According to PBEsol, Ta2MnRu in P4/mmm has a density of states within about 0.2 eV of the Fermi level of 0.896 states/eV per atom, a mean Fermi velocity of 2.950 10⁵ m/s and a largest spin moment on one atom of 0.048 μB.
At the r²SCAN level, Ga3 S1 Ti5 in P6₃/mcm shows a log moment slope with log volume of 2.37 and a hydrostatic bulk modulus of 129 GPa.
At the r2SCAN+rVV10 level, Pt2 Se3 Te1 in P3m1 (pressurized to 0.5 GPa) shows a volume of 21.6 Å³/atom.
At the r²SCAN level, FeRu2Rh9 in P4/mmm shows a plasma frequency of 4.58 eV, a rms Fermi velocity of 3.35 ×10⁵ m/s, a resistivity times mean free path of 8.66 ×10⁻¹⁶ Ω m², a lowest plasma frequency of 3.62 eV, a highest plasma frequency of 4.99 eV and a resistivity times mean free path along best axis of 7.43 ×10⁻¹⁶ Ω m².
According to HSE06, Cd3 Fe1 Ir2 in P4/mmm (remark: not the ground state) has a lowest optical phonon at the zone centre (negative if imaginary) of 76.89 cm⁻¹.
According to r²SCAN, B3 Ru7 in P6₃mc (300 K) has a cubic forces at classical thermal displacements percent of harmonic of 17, a four phonon percent of heat carrying phonons scattering of 5 and a tunnelling percent of conductivity of 9.
According to r²SCAN, Ga3 Ir2 La1 in Cmcm has a plasma frequency of 3.98 eV, a rms Fermi velocity of 4.98 ×10⁵ m/s, a resistivity times mean free path of 16.9 ×10⁻¹⁶ Ω m², a lowest plasma frequency of 3.63 eV, a highest plasma frequency of 4.41 eV and a resistivity times mean free path along best axis of 14.8 ×10⁻¹⁶ Ω m².
At the r2SCAN+rVV10 level, Cu1 Mg1 Rb1 S2 in Cmme shows a mean Bader basin volume (Rb) of 27.7 Å³, a mean Bader basin volume (Cu) of 17.9 Å³, a mean Bader basin volume (Mg) of 6.0 Å³ and a mean Bader basin volume (S) of 33.5 Å³.
At the r2SCAN+rVV10 level, the 2D heterostructure PbFI/HfSe₂ shows a binding energy of 11.39 meV/Å² and a spacing of 3.613 Å.
According to r2SCAN+rVV10, platinum sesquisulfide in R3̄m (600 K) (remark: metallic, and in good metals electrons carry most of the heat; the lattice part leaves out scattering by electrons, so may be too high) has a lattice thermal conductivity of 21 W/(m K), an isotopically pure lattice thermal conductivity of 21 W/(m K), a lattice thermal conductivity in 100 nm grains of 12 W/(m K), a lattice thermal diffusivity of 9.3 mm²/s, an isochoric heat capacity of 2.23 MJ/(m³ K) and a heat capacity weighted anharmonic linewidth percent of frequency of 0.87.
At the r²SCAN level, an As1 Bi1 Ca2 O6(010) slab in Cmc2₁ (outermost layer 2 O, subsurface OAs, from the bulk band edges) shows a surface electron affinity of 3.26 eV.
According to r²SCAN, At1 C1 Cs1 F1 O3 Pb1 Tl1 in R3m has a computed band gap of 3.36 eV.